Simulation summary

[MACE-MPA-0 (machine-learned potential)] MnCoNi₂ (space group R3m, rhombohedral): conventional cell volume (hexagonal axes) = 280.4 Å³, number of formula units Z = 6
[HSE] SrCa2Zn (space group P4/mmm): conventional cell volume = 148.4 Å³, number of atoms in the cell = 4
[GGA-PBEsol] Hf₃InN (space group Pm-3m, cubic): conventional cell volume = 86.47 Å³, number of atoms in the cell = 5
[PBE+D3(BJ)] NaAuF₄ (space group I4/mcm, tetragonal): conventional cell volume = 347.0 Å³, number of formula units Z = 4
[SevenNet-l3i5 (machine-learned potential)] CdTiO3 (space group Pnma): conventional cell volume = 227.4 Å³, number of atoms in the cell = 20
[GGA-PBEsol] BaTi3O6 (space group P4/mmm): conventional cell volume = 117.4 Å³, number of formula units Z = 1, volume per atom = 11.74 Å³
[rev-vdW-DF2] SnW₂O₈ (space group P-3m1, trigonal): conventional cell volume = 175.5 Å³, number of formula units Z = 1
[GGA-PBEsol] Hf₂TiGeC₄ (space group P3m1, trigonal): conventional cell volume = 113.2 Å³, number of atoms in the cell = 8
[PET-OMat-S+D3(BJ) (machine-learned potential)] CdZn5O6 (space group P3m1): conventional cell volume (Z = 1) = 153.7 Å³
[MACE-MPA-0 (machine-learned potential)] Ca₂TiGeO₆ (space group I4/m, tetragonal): conventional cell volume (20 atoms) = 222.2 Å³
[r²SCAN] Mg6ZnIn5 (space group P2/m): conventional cell volume (Z = 1) = 262.1 Å³
[r²SCAN] La2Ti3O9 (space group Cmmm): conventional cell volume (Z = 2) = 350.8 Å³
[PET-OMAD-S (machine-learned potential)] RuPt₅ (space group P4/mmm, tetragonal): conventional cell volume = 88.21 Å³, number of atoms in the cell = 6
[r2SCAN+D3(BJ)] C16H12N8Se2 (space group P-1): conventional cell volume (Z = 1) = 399.3 Å³
[r2SCAN+D3(BJ)] WMo₂TaSe₈ (space group P3m1, trigonal): conventional cell volume (12 atoms) = 250.5 Å³
[r2SCANh] CuInSeS (space group I2₁2₁2₁, orthorhombic): conventional cell volume = 364.3 Å³, number of formula units Z = 4
[SevenNet-l3i5 (machine-learned potential)] Na₂Ca₆BiSbO₁₂ (space group R-3, rhombohedral): conventional cell volume (hexagonal axes) = 919.9 Å³, number of formula units Z = 3
[MS2] SrZrN2 (space group R-3m): conventional cell volume (hexagonal axes, Z = 3) = 174.4 Å³
[DFT-LDA] Mo₄IrPt₂Ag (space group Pmm2, orthorhombic): conventional cell volume = 117.8 Å³, number of formula units Z = 1
[r2SCAN+U+rVV10] MgCr(CO₃)₂ (space group P2/c, monoclinic): conventional cell volume = 191.6 Å³, number of atoms in the cell = 20, volume per atom = 9.580 Å³
[r2SCAN+rVV10] LiPbF₃ (space group Cmcm, orthorhombic): conventional cell volume (20 atoms) = 252.6 Å³
[r2SCAN+D3(BJ)-ATM] TiZnGa₂ (space group C2/m, monoclinic): conventional cell volume (8 atoms) = 117.3 Å³
[DFT-LDA] pyrochlore Y₂Ge₂O₇ (space group Fd-3m, cubic): conventional cell volume = 946.9 Å³, number of formula units Z = 8
[PBE0] HfTi₃O₈ (space group Immm, orthorhombic): conventional cell volume = 260.5 Å³, number of formula units Z = 2
[PET-MAD-S 1.6 (machine-learned potential)] YZn4Ga2 (space group Cmmm): conventional cell volume = 235.6 Å³, number of atoms in the cell = 14, volume per atom = 16.83 Å³
[r²SCAN] K₃NaAg₈S₆ (space group Cm, monoclinic): conventional cell volume = 803.3 Å³, number of formula units Z = 2, volume per atom = 22.31 Å³
[GGA-PBE] ZrHf2C2N (space group C2): conventional cell volume (12 atoms) = 149.6 Å³
[r2SCAN+D3(BJ)] NiS₂ (space group P-3m1, trigonal): conventional cell volume = 45.75 Å³, number of formula units Z = 1
[rVV10] AgCuSeO₄ (space group I-4, tetragonal): conventional cell volume (Z = 2) = 204.7 Å³
[GGA-PBEsol] cubic GeTe: conventional cell volume (8 atoms) = 204.6 Å³, volume per atom = 25.57 Å³
[r2SCAN+SOC] LaY3In4S12 (space group Pm): conventional cell volume (Z = 1) = 449.3 Å³
[r²SCAN] Hf₃CN₂ (space group C2/m, monoclinic): conventional cell volume = 141.7 Å³, number of atoms in the cell = 12, volume per atom = 11.81 Å³